r²SCAN with HSE06 band edges run on Li3DySb2 in P-3m1, Li vacancy, site 1a at 0 0 0, in the growth that favours it most (remark: Its formation energy is below zero at every Fermi level, so either the crystal takes up this defect in bulk, or a competing phase that would limit it isn't listed) finished: formation energy (charge 0, Fermi level at VBM) = -0.18 eV, formation energy (charge -1, Fermi level at VBM) = -0.17 eV
r²SCAN+rVV10 with HSE06 band edges run on InAsS3 in Cmc21, orthorhombic, Se on the As site (SeAs), in the growth that favours it most (remark: further charges may be stable) finished: formation energy (charge +1, Fermi level at VBM) = 0.28 eV, formation energy (charge 0, Fermi level at VBM) = 0.98 eV, formation energy (charge -1, Fermi level at VBM) = 1.60 eV